Formula; Symmetry; Case; Theory; Result
Fe3O4; Cmcm; u: 5.2, double counting: following, bands: pbesol, kelvin: 600; PBEsol+DMFT at 600 K with U = 5.2 eV; magnetic-ion character at the poorer band edge in DMFT, set to 0 if gapless or if a wide band determines the gap 43 %
MoFeC; Fdd2; double counting: fixed, bands: r2scan, kelvin: 600; r²SCAN+DMFT at 600 K with a fixed double counting; magnetic-ion character at the poorer band edge in DMFT, set to 0 if gapless or if a wide band determines the gap 0.00 %
GeMn4SnTi2; P4/mmm; double counting: fixed, bands: pbesol, kelvin: 600; PBEsol+DMFT at 600 K with a fixed double counting; magnetic-ion character at the poorer band edge in DMFT, set to 0 if gapless or if a wide band determines the gap 0.00 %
YTaVFe3; R3m; double counting: fixed, bands: r2scan, kelvin: 600; r²SCAN+DMFT at 600 K with a fixed double counting; magnetic-ion character at the poorer band edge in DMFT, set to 0 if gapless or if a wide band determines the gap 0.00 %
CoMo6Te6; C2/m; double counting: fixed, bands: r2scan, kelvin: 600; r²SCAN+DMFT at 600 K with a fixed double counting; magnetic-ion character at the poorer band edge in DMFT, set to 0 if gapless or if a wide band determines the gap 0.00 %
RhSb2Ti5; I4/mcm; -; r²SCAN+DMFT at 600 K with a fixed double counting; magnetic-ion character at the poorer band edge in DMFT, set to 0 if gapless or if a wide band determines the gap 0.00 %
Fe3MnMo4Si4; Pm; double counting: fixed, bands: r2scan, kelvin: 600; r²SCAN+DMFT at 600 K with a fixed double counting; magnetic-ion character at the poorer band edge in DMFT, set to 0 if gapless or if a wide band determines the gap 0.00 %
Cu2NiO3; Pmmn; double counting: fixed, bands: r2scan, kelvin: 600; r²SCAN+DMFT at 600 K with a fixed double counting; magnetic-ion character at the poorer band edge in DMFT, set to 0 if gapless or if a wide band determines the gap 36 %
AsFeTi; Pnma; double counting: fixed, bands: pbesol, kelvin: 600; PBEsol+DMFT at 600 K with a fixed double counting; magnetic-ion character at the poorer band edge in DMFT, set to 0 if gapless or if a wide band determines the gap 0.00 %
Al3Mn2Si2; I4/mmm; double counting: fixed, bands: pbesol, kelvin: 600; PBEsol+DMFT at 600 K with a fixed double counting; magnetic-ion character at the poorer band edge in DMFT, set to 0 if gapless or if a wide band determines the gap 0.00 %
Nb5Si3; I4/mcm; -; PBEsol+DMFT at 600 K with a fixed double counting; magnetic-ion character at the poorer band edge in DMFT, set to 0 if gapless or if a wide band determines the gap 0.00 %
ScTi2Nb5S12; P321; double counting: fixed, bands: pbesol, kelvin: 600; PBEsol+DMFT at 600 K with a fixed double counting; magnetic-ion character at the poorer band edge in DMFT, set to 0 if gapless or if a wide band determines the gap 0.00 %
HfO12Sr4V3; Im-3m; double counting: following, bands: r2scan, kelvin: 600; r²SCAN+DMFT at 600 K; magnetic-ion character at the poorer band edge in DMFT, set to 0 if gapless or if a wide band determines the gap 0.00 %
CMn3Ta3; P4/mmm; j: 0.57, double counting: fixed, bands: pbesol, kelvin: 600; PBEsol+DMFT at 600 K with J = 0.57 eV and a fixed double counting; magnetic-ion character at the poorer band edge in DMFT, set to 0 if gapless or if a wide band determines the gap 0.00 %
K5Ba4Ru2Nb8O30; P4/m; double counting: following, bands: r2scan, kelvin: 600; r²SCAN+DMFT at 600 K; magnetic-ion character at the poorer band edge in DMFT, set to 0 if gapless or if a wide band determines the gap 0.00 %
CoMn3Sc2; C2/m; double counting: fixed, bands: pbesol, kelvin: 600; PBEsol+DMFT at 600 K with a fixed double counting; magnetic-ion character at the poorer band edge in DMFT, set to 0 if gapless or if a wide band determines the gap 0.00 %
BaCrN2; I-42d; double counting: following, bands: r2scan, kelvin: 600; r²SCAN+DMFT at 600 K; magnetic-ion character at the poorer band edge in DMFT, set to 0 if gapless or if a wide band determines the gap 0.00 %
Fe5PbY12; Immm; double counting: fixed, bands: r2scan, kelvin: 600; r²SCAN+DMFT at 600 K with a fixed double counting; magnetic-ion character at the poorer band edge in DMFT, set to 0 if gapless or if a wide band determines the gap 0.00 %
Nb4O5; I4/m; double counting: following, bands: r2scan, kelvin: 600; r²SCAN+DMFT at 600 K; magnetic-ion character at the poorer band edge in DMFT, set to 0 if gapless or if a wide band determines the gap 0.00 %
Te2TiTl; P-3m1; double counting: fixed, kelvin: 600; PBEsol+DMFT at 600 K with a fixed double counting; magnetic-ion character at the poorer band edge in DMFT, set to 0 if gapless or if a wide band determines the gap 0.00 %
BFe5; P-6m2; -; PBEsol+DMFT at 600 K with a fixed double counting; "magnetic-ion character at the poorer band edge in DMFT, set to 0 if gapless or if a wide band determines the gap 0.00 %; average long-lived magnetic moment of the Fe atoms from DMFT 1.26 μ_B"
MoN2Ni; P63/mmc; u: 10.0, double counting: fixed, bands: r2scan, kelvin: 600; r²SCAN+DMFT at 600 K with U = 10 eV and a fixed double counting; magnetic-ion character at the poorer band edge in DMFT, set to 0 if gapless or if a wide band determines the gap 0.00 %
orthorhombic Al6Mn; -; -; PBEsol+DMFT at 600 K with a fixed double counting; magnetic-ion character at the poorer band edge in DMFT, set to 0 if gapless or if a wide band determines the gap 0.00 %
C4HfNb5; C2/m; -; r²SCAN+DMFT at 600 K with a fixed double counting; magnetic-ion character at the poorer band edge in DMFT, set to 0 if gapless or if a wide band determines the gap 0.00 %
Co3Ni; Pm-3m; u: 7.6, double counting: fixed, bands: r2scan, kelvin: 600; r²SCAN+DMFT at 600 K with U = 7.6 eV and a fixed double counting; magnetic-ion character at the poorer band edge in DMFT, set to 0 if gapless or if a wide band determines the gap 0.00 %
CaLaNi4Pt6; P6/mmm; double counting: fixed, kelvin: 600; PBEsol+DMFT at 600 K with a fixed double counting; magnetic-ion character at the poorer band edge in DMFT, set to 0 if gapless or if a wide band determines the gap 0.00 %
Co2Si; Pnma; double counting: fixed, bands: r2scan, kelvin: 600; r²SCAN+DMFT at 600 K with a fixed double counting; magnetic-ion character at the poorer band edge in DMFT, set to 0 if gapless or if a wide band determines the gap 0.00 %
Ba2VO4; P21/c; -; r²SCAN+DMFT at 600 K; magnetic-ion character at the poorer band edge in DMFT, set to 0 if gapless or if a wide band determines the gap 76 %
Co4FeGa; C2/m; -; r²SCAN+DMFT at 600 K with a fixed double counting; "magnetic-ion character at the poorer band edge in DMFT, set to 0 if gapless or if a wide band determines the gap 0.00 %; average long-lived magnetic moment of the Fe atoms from DMFT 2.39 μ_B"
CoCrO4; Cmcm; double counting: following, bands: r2scan, kelvin: 600; r²SCAN+DMFT at 600 K; magnetic-ion character at the poorer band edge in DMFT, set to 0 if gapless or if a wide band determines the gap 8 %
HfTi2C3; Immm; -; PBEsol+DMFT at 600 K with a fixed double counting; magnetic-ion character at the poorer band edge in DMFT, set to 0 if gapless or if a wide band determines the gap 0.00 %
AsB4Ba3C4Fe2P; Aea2; double counting: fixed, bands: pbesol, kelvin: 600; PBEsol+DMFT at 600 K with a fixed double counting; magnetic-ion character at the poorer band edge in DMFT, set to 0 if gapless or if a wide band determines the gap 0.00 %